First-principles data

When YZr3Fe8 (space group R3m) is calculated with r2SCAN (remark: metallic, and in good metals electrons carry most of the heat), the bulk over shear modulus is 1.65, the longitudinal sound speed is 5.56 km/s, the transverse sound speed is 3.22 km/s, the mean sound speed is 3.58 km/s, the Debye temperature is 429 K and the minimum lattice thermal conductivity is 1.1 W/(m K).